First-principles data

| Crystal | Symmetry | Case | Method | Remark | Result |
|---|---|---|---|---|---|
| F1 P1 S2 | Pnna, no. 52 | - | r2SCAN+rVV10 | - | electrons per atom (filled shells, P 3p) 1.8; band centre from the valence band top (filled shells, P 3p) -5.25 eV; electrons per atom (filled shells, S 3p) 4.3; band centre from the valence band top (filled shells, S 3p) -2.22 eV; electrons per atom (filled shells, F 2p) 5.4; band centre from the valence band top (filled shells, F 2p) -6.21 eV |
| Fe1 Li1 Mg1 O3 | Imm2, no. 44 | uniaxial strain ∥ [001]: -0.75% | PET-OMat-S (machine-learned potential) | - | volume 9 Å³ per atom |
| C$_4$H$_9$B$_5$La$_2$O$_{15}$ | Cc, no. 9 | - | r2SCAN+rVV10 shifted to the HSE06 gap | - | refractive index at 589 nm (at 32° from a) 1.64; refractive index at 589 nm (along b) 1.65; refractive index at 589 nm (at 33° from c) 1.65 |
| Fm$\bar{3}$m Pt(111) deposited on Cmc2$_1$ Mg$_2$PN$_3$(100) | - | - | r2SCAN+rVV10 | - | shortest distance across 2.23 Å; interface dipole 3.19 eV |
| Np1 O6 Y1 Zn1 | P$\bar{3}$1c, no. 163 | - | r²SCAN | - | formation energy -2.7 eV per atom |
| Ag1 Au4 Ba2 Si3 | P$\bar{4}$m2, no. 115 | point defect Ag$_{\mathrm{Au}}^{0}$ (site 2 of 3), vs. pure elements, 30 atoms/cell | r2SCAN+SOC | doubtful: it includes the strain energy of another functional's geometry | formation energy 0.5 eV |
| Cu1 Mn1 P2 Sr1 | I$\bar{4}$m2, no. 119 | - | GGA-PBEsol | not the ground state | lowest optical phonon at the zone centre (negative if imaginary) 114.5 cm⁻¹ |
| Al1 Zn3 | Pm$\bar{3}$m, no. 221 | - | PET-OMat-S (machine-learned potential) | - | formation energy 0.0 eV per atom |
| BaHf(PO4)2 | C2/m | interstitial H | r2SCAN with HSE06 band edges | further charges may be stable | transition level above valence band (+1/-1) 4.45 eV; transition level below conduction band (+1/-1) 2.37 eV |
| TiTa2VC4 | P2/m | - | r²SCAN | - | sizes of spin moments (with spin-orbit coupling, V) 0.68 μB |
| NbPd5Al | P4/mmm | - | r²SCAN | - | mean interband ε2 from 800 to 2500 nm 26 |
| Ge1 Se3 Sn2 Te1 | P1, no. 1 | - | r²SCAN | - | lattice constant a 3.987 Å; lattice constant b 7.086 Å; lattice constant c 7.768 Å; density 5.863 g/cm³; mean distance to the nearest neighbour 2.797 Å |
| monoclinic hafnium(IV) oxide | - | Y$_{\mathrm{Hf}}$-C$_{\mathrm{O}}$ associate | HSE | - | metastable transition level above valence band (0/-1) 3.41 eV; metastable transition level below conduction band (0/-1) 2.27 eV; metastable transition level above valence band (-1/-2) 3.35 eV; metastable transition level below conduction band (-1/-2) 2.34 eV |
| Al$_{0.44}$Hf$_{0.28}$La$_{0.22}$Zr$_{0.06}$O$_{0.783}$N$_{0.591}$ glass | - | - | r2SCAN+rVV10 | a learned potential made the glass | density 6.078 g/cm³; Young's modulus 129.138 GPa; mean coordination of the cations 5.165; mean bond length 2.143 Å; formation energy -2.608 eV/atom |
| Hf1 Sc3 Zr2 | Pmmn, no. 59 | - | r²SCAN | - | calculated band gap with spin-orbit coupling 0.00 eV |
| Cs1 Eu1 Mg1 Te3 | Cmcm, no. 63 | - | r2SCAN+rVV10 | - | band centre from the Fermi level (filled shells, Te 5s) -9.96 eV; electrons per atom (filled shells, Te 5p) 4.8; band centre from the Fermi level (filled shells, Te 5p) -1.38 eV |
| Ir3 Si5 | P2$_1$/c, no. 14 | point defect V$_{\mathrm{Ir}}$, crystallographic site 4e at (0.05, 0.25, 0.26), synthesis conditions most favoring the defect | r2SCAN with HSE06 band edges | further charges may be stable | formation energy with Fermi level at valence band top (charge 0) 2.68 eV; formation energy with Fermi level at valence band top (charge -1) 2.69 eV; formation energy with Fermi level at valence band top (charge -2) 4.09 eV; formation energy with Fermi level at valence band top (charge -3) 5.10 eV |
| rhombohedral MnCuF6 | R-3 | using the MnAgF6 cell parameters | r²SCAN | - | lowest optical phonon at the zone centre (negative if imaginary) -1344 cm⁻¹ |
| WSeS | P-6m2 | (0001) surface, ending in Se over W, from the bulk band edges | r2SCAN+rVV10 | - | surface ionization energy 5.1 eV |
| Bi1 Hf1 O6 Ta1 | P$\bar{3}$1c, no. 163 | - | r²SCAN | - | field gradient Vzz (Bi) -4.21 ×10²¹ V/m²; field gradient's asymmetry (Bi) 0.00; quadrupole coupling size (Bi) 42.9 MHz; highest NQR line (Bi) 7.16 MHz; field gradient Vzz (Hf) 9.69 ×10²¹ V/m²; field gradient's asymmetry (Hf) 0.00 |
| P6$_3$/mmc MoSe$_2$(0001)/Pn$\bar{3}$m Cu$_2$O(111) | - | - | r2SCAN+rVV10 with HSE06 band edges | - | valence offset (film less substrate) -0.0946 eV; conduction offset (film less substrate) -0.645 eV |
| Pnma BaCu$_2$Se$_2$(101)/P$\bar{3}$m1 Ge$_2$Sb$_2$Te$_5$(0001) | - | - | r2SCAN+rVV10 with HSE06 band edges | - | conduction offset (film less substrate) 1.27 eV |
| Ba2 Ca2 Rh1 | C2/m, no. 12 | - | r2SCAN+rVV10 | - | magnetisation 0.012 T; spin polarisation at Fermi level 6 % |
| Pr3Ag4Sn4 | Immm | 119Sn Mössbauer spectrum | r²SCAN | - | mean isomer shift against CaSnO3 or SnO2 1.78 mm/s |